{"compound": "P-3m1 CaZn2As2(10-11) on Pmn21 Ag3PS4(010)", "method": "r2SCAN+rVV10", "work of interfacial separation [J/m^2]": 0.61, "minimum interfacial distance [Å]": 2.48, "interface dipole potential step ΔV [eV]": -0.99}